At the DFT-r2SCAN level, K₂NbO₆Ta [Fm3̄m, #225] shows a conventional cell volume of 510.6 Å³ and a number of formula units Z of 4. At the GFN1-xTB (tight binding) level, Pt16ZrBi [C2/m] shows a cell volume V of 646.7 Å³ and a number of atoms in the cell of 36. According to r2SCAN+rVV10, NiSbSe₄ [C2/m, #12] has a conventional cell volume (Z = 2) of 268.7 Å³. According to DFT-HSE06, Cs₂Se₈Sn₃Zn [P2₁2₁2₁, #19] (remark: it relaxed far from the starting structure) has a volume of the unit cell (Z = 4) of 2032 Å³ and a volume per atom of 36.29 Å³. At the DFT-r2SCAN level, low-temperature Al₁₁Mn₄ shows a volume of the unit cell of 213.3 Å³, a number of atoms in the cell of 15 and a volume per atom of 14.22 Å³. According to r2SCAN+rVV10, As₄Ga₃In₂N [R3m, #160] has a volume of the unit cell (hexagonal axes, 30 atoms) of 672.9 Å³. According to PET-OMAD-S (machine-learned potential), hexagonal trilithium antimonide [P6₃/mmc, #194] has a conventional cell volume (8 atoms) of 153.9 Å³. According to DFT (LDA), cubic thallium manganese trichloride has a unit cell volume of 111.7 Å³ and a number of formula units Z of 1. At the r2SCAN+rVV10 level, Cu₂GaPt₂ [R3̄m, #166] shows a cell volume V (hexagonal axes, 15 atoms) of 205.5 Å³. At the DFT-r2SCAN level, Ba₂CeCs₂O₅ [C2, #5] shows a unit cell volume of 447.4 Å³, a number of atoms in the cell of 20 and a volume per atom of 22.37 Å³. According to DFT-r2SCAN, Nd2O2Te [I4/mmm] has a cell volume V of 213.5 Å³ and a number of formula units Z of 2. At the revPBE+D3 level, caesium carbonate (Cs₂CO₃) [P2₁/c, #14] shows a volume of the unit cell of 537.1 Å³ and a number of formula units Z of 4. At the DFT-PBEsol level, LaMnP₂V [I4̄m2, #119] shows a cell volume V of 166.5 Å³, a number of formula units Z of 2 and a volume per atom of 16.65 Å³. According to DFT-r2SCAN, B₄Nb₃ [Immm, #71] has a cell volume V (14 atoms) of 146.4 Å³. At the DFT-HSE06 level, BeMg₃S₄ [I4̄2m, #121] shows a unit cell volume (16 atoms) of 324.2 Å³. According to DFT-r2SCAN, Pu2AlSi2 [Immm] has a unit-cell volume of 205.9 Å³ and a number of formula units Z of 2. According to DFT-PBEsol, rock-salt strontium monoselenide has a volume of the conventional unit cell (8 atoms) of 237.8 Å³. At the DFT-r2SCAN level, InNZn₂ [P6₃/mmc, #194] shows a cell volume of 122.3 Å³ and a number of atoms in the cell of 8. At the DFT-r2SCAN level, AgBr₆Cs₂Cu [I4/mmm, #139] shows a unit cell volume of 642.5 Å³ and a number of formula units Z of 2. At the DFT (LDA) level, BaIn6Sn2 [P4/mmm] shows a conventional cell volume of 249.4 Å³ and a number of atoms in the cell of 9. According to DFT-PBEsol, N₃W₂Zr [I4/mmm, #139] has a unit cell volume (Z = 2) of 126.3 Å³. At the HSE06+D3(BJ) level, elemental antimony (Sb) [C2/m, #12] shows a unit cell volume (4 atoms) of 114.5 Å³. According to r2SCAN+rVV10, CaLi₂Te₄Th [P2/m, #10] has a conventional cell volume of 239.1 Å³ and a number of formula units Z of 1. According to DFT-PBE, cubic germanium monoselenide has a unit cell volume of 181.6 Å³ and a number of atoms in the cell of 8.